Simulation summary

With hybrid DFT (HSE06), we obtain for GaSiO2N [C2/m] a computed band gap of 5.1 eV.

Calculations on electrons in CrMgN4Sr2 [Pmmn] with r²SCAN + SOC (remark: The undoped crystal's own electrons and holes change the coefficient by 10 μV/K or more up to 10¹⁸ per cm³ at 900 K, and the second set's often at heavier doping and lower temperature too. Those values hang on the gap, and on giving electrons and holes the same relaxation time. r2SCAN usually makes a gap too narrow. HSE06 gives these bands a gap of 1.97 eV) yield a Seebeck coefficient at 900 K (doping 1e+18 per cm³) of -647 μV/K, a Seebeck coefficient at 900 K (doping 1e+19 per cm³) of -499 μV/K, a Seebeck coefficient at 900 K (doping 1e+20 per cm³) of -302 μV/K and a Seebeck coefficient at 900 K (doping 1e+21 per cm³) of -114 μV/K.

With r²SCAN+rVV10, we obtain for GaLa4NSb [Cmcm] a mean interband ε2 from 800 to 2500 nm of 24.

Calculations on AgPuSe2 [P-42_1m] with r²SCAN+rVV10 yield a mean electron effective mass of 4.10 m_e.

With r²SCAN+U, we obtain for Ge2MnNaO6 [C2/c] an effective density of valence states at 300 K of 1.8e+20 per cm³, a distance to the next valence band of its spin of 0.37 eV and a distance to the valence top of the other spin of 1.27 eV.

Calculations on BInPSb [R3m] with vdW-DF3-opt1 yield a lowest optical phonon at the zone centre (negative if imaginary) of 62.77 cm⁻¹.

Calculations on MnPa2S6Tl2 [C2/m] with r²SCAN+rVV10 yield a net magnetic moment of 0.3 μB/atom.

Calculations on BaNiGeO [P4/nmm] with r²SCAN+rVV10 (remark: the magnetic order is undecided) yield a largest atomic moment of 0.09 μB, a magnetisation of 0.02 T, a size of the spin polarisation at Fermi level of 9 % and a lead of parallel spins over the best other order of 1 meV per magnetic atom.

With r²SCAN with HSE06 band edges, we obtain for a vacant Sn site in Cu2HgSSe3Sn [Cm] (remark: further charges may be stable) a transition level above valence band (+2/+1) of 0.29 eV and a transition level below conduction band (+2/+1) of 0.12 eV.

With r²SCAN+rVV10, we obtain for BeMgSe3Zn [P3m1] (strained +2.4% in shear between [1-100] and [0001]) a computed band gap of 2.7 eV.

Calculations on InO3Sb [R3m] with DFT-PBEsol (remark: without LO-TO splitting) yield a highest zone-center phonon frequency of 664 cm-1.

With r²SCAN+rVV10, we obtain for the 121Sb Mössbauer spectrum of Cs3SbS4·H2O [P2_1/c] an isomer shift against InSb (Sb) of 3.01 mm/s, a quadrupole coupling (Sb) of -0.50 mm/s, a field gradient Vzz (Sb) of 1.14 ×10²¹ V/m² and a field gradient's asymmetry (Sb) of 0.89.

Calculations on BrHIPa [R3m] with r²SCAN+rVV10 yield an interband ε2 (3 eV) of 0.50 and an interband ε2 (5 eV) of 4.2.

With DFT (r2SCAN), we obtain for Au4La3Zn2 [C2/m] a mean Bader charge (La) of 1.58 e, a mean Bader charge (Au) of -1.16 e and a mean Bader charge (Zn) of -0.06 e.

Calculations on AlBaFGe [P4/nmm] with DFT (r2SCAN) yield a volume of 22 Å³/atom.

With HSE06 + SOC, we obtain for holes in BrMoS [F-43m] (remark: The holes are so heavy that they may hop rather than move in bands, which the calculation assumes) a Seebeck coefficient at 300 K (doping 1e+18 per cm³) of 758 μV/K, a Seebeck coefficient at 300 K (doping 1e+19 per cm³) of 560 μV/K, a Seebeck coefficient at 300 K (doping 1e+20 per cm³) of 361 μV/K and a Seebeck coefficient at 300 K (doping 1e+21 per cm³) of 158 μV/K.

Calculations on BaSrCu2S3 [Pnma] with DFT (r2SCAN) yield a formation energy of -1.5 eV/atom.

With r²SCAN+rVV10, we obtain for C17H13CuIN3S [P-1] an energy above hull of 193 meV/atom, a cohesive energy of 5.14 eV/atom, a density of 1.96 g/cm³ and a formation energy with spin-orbit coupling of -0.015 eV/atom.

Calculations on melt-quenched amorphous IGTO (In:Sn:Ga = 41:40:19) with r²SCAN+rVV10 (remark: a learned potential made the glass; this method failed its lab check; its conductivities tend to be low) yield a Allen-Feldman thermal conductivity at 300 K of 0.791 W/(m K) and a thermal diffusivity at 300 K of 0.319 mm²/s.

Calculations on K4PbNp3O12 [Im-3m] with r²SCAN+U yield a nearest neighbours (Np–O) of 1.91 Å, a nearest neighbours (Pb–O) of 2.42 Å and a nearest neighbours (K–O) of 3.06 Å.

Calculations on Pt2S3Se3Sn [P3m1] (-1.6% (0001) biaxial strain) with evGW0@r²SCAN yield a computed band gap of 1.4 eV.

Calculations on LiRhSnZr [F-43m] with DFT (r2SCAN) yield a mean electron effective mass of 2.44 m_e.

Calculations on La2PtPdP2 [P-6m2] (+1% biaxial strain in the (0001) plane) with DFT-PBEsol yield a lowest optical phonon at the zone centre (negative if imaginary) of 52.37 cm⁻¹.

Calculations on B6NbTi4 [Cmmm] with DFT (r2SCAN) yield a volume of 10 Å³/atom.